Q: What does HSE06 give for Fe7Pd [I4/mmm, tetragonal] (remark: another spin order may be lower)?
A: The magnetic moment is 20.45 μB per formula unit.